| Compound | Space group | Case | Theory | Remark | Result | lab value |
|---|---|---|---|---|---|---|
| Li2AlInSeS3 | P1 | - | DFT (r2SCAN) | - | formation energy -1.3 eV per atom | - |
| wolframite-type scandium orthotantalate | P2/c | uniaxial strain ε = -2% along [010] | DFT-PBEsol | - | energy relative to the unstrained cell 2.417 meV/atom; uniaxial stress, positive in tension -3.349 GPa | - |
| sodium metaniobate | Pnma | - | r2SCAN shifted to the HSE06 gap | - | onset of direct absorption at 1 per μm 3.75 eV; computed onset above band gap 0.32 eV; onset of direct absorption at 10 per μm 4.00 eV; direct absorption at 589 nm 0.00 per μm; efficiency of an ideal solar cell 0.5 μm thick by direct absorption 0.5 % | - |
| FePd2Pt | P4/mmm | - | DFT (r2SCAN) | - | width of hyperbolic range 0.00 eV; mean interband ε2 from 800 to 2500 nm 42 | - |
| Zr4Co7Ge6 | Im-3m | - | DFT (r2SCAN) | - | volume 14 Å³ per atom | - |
| Y2ScAu | Imm2 | (010) surface, 7.6 Å film | MS-B86bl | doubtful: it includes the strain energy of another functional's geometry | surface energy 1.0 J/m² | - |
| Ba3BiSc2O9 | P-3m1 | - | DFT (r2SCAN) | - | states at Fermi level with spin-orbit coupling 0.32 per eV per atom | - |
| Ag5SnSb | P4/mmm | - | SevenNet-0 (machine-learned potential) | doubtful: it relaxed to a cell whose proportions differ from the given one's by over 8% | bulk modulus 69 GPa | - |
| YCu2Br6 | C2/c | - | r2SCAN+U+rVV10 | - | mean Bader basin volume (Y) 14.8 Å³; mean Bader basin volume (Cu) 14.5 Å³; mean Bader basin volume (Br) 36.3 Å³ | - |
| koettigite (Zn3(AsO4)2·8H2O) | - | - | r2SCAN+rVV10 | - | field gradient Vzz (As) 3.55 ×10²¹ V/m²; field gradient's asymmetry (As) 0.86; quadrupole coupling size (As) 26.7 MHz; highest NQR line (As) 14.9 MHz | - |
| KLi4NbO5 | P-1 | - | DFT (r2SCAN) | - | shear modulus 47.3 GPa; Young's modulus 117 GPa; Poisson ratio 0.24; density 3.34 g/cm³; hydrostatic bulk modulus 71.8 GPa; universal anisotropy index 0.53 | - |
| CsCl-type caesium bromide | - | - | r2SCAN+rVV10 shifted to the HSE06 gap | - | refractive index at long wavelengths 1.75; electronic permittivity 3.06; refractive index at 589 nm 1.78; Abbe number 37; onset of direct absorption at 1 per μm 5.79 eV; computed onset above band gap 0.01 eV | refractive index = 1.67 (infrared optical material), electronic permittivity = 2.83 (low temperature) |
| BaZn(BO3)F | P-6 | O 1s, reference: IrO2, in space group 136 | DFT (r2SCAN) | - | binding energy from the valence band top 529.06 eV; binding energy shift -0.94 eV; initial state part of the shift -3.46 eV; screening part of the shift 2.51 eV | - |
| MgMnScO4 | R3m | - | r2SCAN+U | - | computed band gap 1.5 eV | - |
| V(110)/YF3(001) | - | - | r2SCAN+rVV10 | this method failed a lab check: a work of adhesion's change between two substrates | work of separation 1.13 J/m²; work of adhesion (at most twice the metal's surface energy) 1.13 J/m²; contact angle 128 degrees | - |
| sinoite (disilicon dinitride oxide) | - | pair made of B substituting for Si and a N-site vacancy | DFT (r2SCAN) | B_Si–v_N can rearrange into a lower defect | transition level above valence band (0/-2) 4.63 eV | - |
| Sc5Ag4Zn | P4/mmm | - | hybrid DFT (HSE06) | - | volume 20 Å³ per atom | - |
| amorphous Y59Si41 oxide | - | - | r2SCAN+rVV10 | a learned potential made the glass | electronic dielectric constant 3.26; static dielectric constant 12.6 | - |
| Zr3Pd4Si4 | Immm | - | DFT (r2SCAN) | - | nearest neighbours (Pd–Si) 2.40 Å; nearest neighbours (Zr–Si) 2.81 Å | - |
| Sc3MgGa | Cmcm | - | DFT (r2SCAN) | - | elastic constant (C11) 127 GPa; elastic constant (C12) 56.1 GPa; elastic constant (C13) 12.9 GPa; elastic constant (C22) 75.1 GPa; elastic constant (C23) 57.4 GPa; elastic constant (C33) 128 GPa | - |
| La4Ir2Sn3Ge2 | C2/m | - | DFT (r2SCAN) | - | permittivity at 633 nm (ε1) 4.0; permittivity at 633 nm (ε2) 19 | - |
| Zr2CdC | P6_3/mmc | - | r2SCAN+SOC | - | density of states within about 0.2 eV of the Fermi level 0.596 states/eV per atom | - |
| Co2Zn3Si | Fd-3m | - | DFT (r2SCAN) | - | quadrupole coupling size (Zn) 19.9 MHz; highest NQR line (Zn) 5.70 MHz; field gradient Vzz (Si) -5.01 ×10²¹ V/m²; field gradient's asymmetry (Si) 0.00 | - |
| Rb5OBrCl2 | Immm | - | r2SCAN + SOC | - | valence spin splitting 0.00 meV; valence spin splitting coefficient α 0.00 eV Å; conduction spin splitting 0.00 meV; conduction spin splitting coefficient α 0.00 eV Å | - |